Simulation summary

orthorhombic Y2FeCoSi4 (space group Amm2)
functional: DFT (r2SCAN)
cohesive energy: 5.17 eV/atom
density: 5.11 g/cm³

tetragonal BaSr2Ga (space group I4/mmm)
functional: DFT (r2SCAN)
cohesive energy: 2.33 eV/atom
density: 3.58 g/cm³

monoclinic Na2PaSnSe4 (space group P2/m)
functional: r2SCAN+rVV10
cohesive energy: 4.19 eV/atom
density: 5.60 g/cm³
formation energy with spin-orbit coupling: -1.260 eV/atom

Sr4Ca (space group C2/m)
functional: DFT (r2SCAN)
cohesive energy: 1.84 eV/atom
density: 2.41 g/cm³

monoclinic Ba3AuI2 (space group C2/m)
functional: r2SCAN+rVV10
cohesive energy: 3.56 eV/atom
density: 5.68 g/cm³
formation energy with spin-orbit coupling: -1.323 eV/atom

trigonal InAl3As3P (space group P3m1)
functional: AFQMC
cohesive energy: 3.785 eV/atom

Ti3VMn2 (space group P4/mmm)
functional: DFT (r2SCAN)
cohesive energy: 4.25 eV/atom

triclinic CoTi2WN5 (space group P-1)
functional: DFT (r2SCAN)
cohesive energy: 6.04 eV/atom

monoclinic YCo3O6 (space group C2/m)
functional: DFT (r2SCAN)
cohesive energy: 5.50 eV/atom
density: 5.60 g/cm³

tetragonal Sr3Ca (space group P4/mmm)
functional: DFT (r2SCAN)
cohesive energy: 1.85 eV/atom
density: 2.36 g/cm³

Pu2ONBr (space group C2/m)
functional: DFT (r2SCAN)
cohesive energy: 5.42 eV/atom
density: 9.65 g/cm³
formation energy with spin-orbit coupling: -2.306 eV/atom

TlPuSiS4 (space group P-1)
functional: r2SCAN+rVV10
cohesive energy: 4.57 eV/atom
density: 5.82 g/cm³
formation energy with spin-orbit coupling: -1.219 eV/atom

monoclinic Eu5O4(SeO3)2Cl3 (space group C2/m)
functional: DFT (r2SCAN)
cohesive energy: 4.83 eV/atom
density: 5.80 g/cm³

rhombohedral La8Y6Mg (space group R-3)
functional: DFT (r2SCAN)
cohesive energy: 3.82 eV/atom
density: 5.26 g/cm³

tetragonal Ba5Ag2Sn (space group I4/mcm)
functional: DFT (r2SCAN)
cohesive energy: 2.79 eV/atom
density: 5.15 g/cm³

monoclinic AgAs2 (space group P21/c)
functional: DFT (r2SCAN)
cohesive energy: 2.84 eV/atom
density: 6.24 g/cm³